DFT results

rVV10 gives orthorhombic PdSeS (Pca2₁, No. 29) a conventional cell volume (12 atoms) of 255.8 Å³ and a volume per atom of 21.32 Å³.

PET-OMAD-S (machine-learned potential) gives tetragonal RhSe₂ (P4₂/mnm, No. 136) a conventional cell volume (6 atoms) of 120.5 Å³.

r²SCAN predicts that rhombohedral ordered Mg₀.₅Hg₀.₅S₀.₇₅Te₀.₂₅ (R3m, No. 160) has a conventional cell volume (hexagonal axes) of 645.4 Å³ and a number of atoms in the cell of 24.

PBEsol0 gives trigonal CsTl₂I₃ (P-3m1, No. 164) a conventional cell volume (Z = 1) of 275.6 Å³ and a volume per atom of 45.93 Å³.

HSE06 predicts that Sr3CaAu2O4Cl2 (Pm) has a conventional cell volume of 257.7 Å³, a number of formula units Z of 1 and a volume per atom of 21.47 Å³.

r²SCAN gives hexagonal CsMgCl₃ a conventional cell volume of 283.5 Å³ and a number of formula units Z of 2.

r²SCAN predicts that K2PdV2O7 (C2/c) has a conventional cell volume of 762.7 Å³ and a number of formula units Z of 4.

r²SCAN predicts that hexagonal Th₅Pb₃ (P6₃/mcm, No. 193) has a conventional cell volume (Z = 2) of 515.0 Å³.

LAK gives tetragonal K₂Ce(PO₄)₂ (I4₁/amd, No. 141) a conventional cell volume (52 atoms) of 836.2 Å³.

r²SCAN predicts that Ba2Sb (I4/mmm) has a conventional cell volume (12 atoms) of 523.7 Å³.

MACE-MPA-0 (machine-learned potential) gives tetragonal Ag₅Cu₄ (I4/mmm, No. 139) a conventional cell volume of 278.5 Å³ and a number of atoms in the cell of 18.

GGA-PBE predicts that trigonal Hf₄TiN₄Cl (P-3m1, No. 164) has a conventional cell volume of 274.0 Å³ and a number of atoms in the cell of 20.

r²SCAN predicts that Ni3Sn-type MoRh₃ has a conventional cell volume (8 atoms) of 112.0 Å³.

HSE06 gives Fe3MnPtNi7 (Pmmm) a conventional cell volume of 144.9 Å³ and a number of atoms in the cell of 12.

GGA-PBEsol predicts that rhombohedral Ti₄W (R-3m, No. 166) has a conventional cell volume (hexagonal axes) of 243.3 Å³, a number of atoms in the cell of 15 and a volume per atom of 16.22 Å³.

HISS predicts that Ta3Nb3As3Sb2P (C2) has a conventional cell volume of 431.7 Å³ and a number of atoms in the cell of 24.